Computed values

lutetium oxide (Lu3O) [P6_3/mcm, no. 193]; LDA (remark: doubtful: it includes the strain energy of another functional's geometry); ΔEf -1.57 eV per atom
BeCdHgS3 [Cm]; PBEsol+D3; hole eff. mass (directional harmonic avg.) 0.319 m_e
Pd4Cu3Al2 intermetallic [I4/mmm, no. 139], (116) surface; r2SCAN; surface energy γ 1.70 J m-2
dicobalt nitride [Pnnm, no. 58], dilute substitutional Zr impurity at the Co site; r2SCAN (remark: with a chemical potential of 0.0 eV for the replaced atom); heat of solution ΔH_sol from the pure element -1.97 eV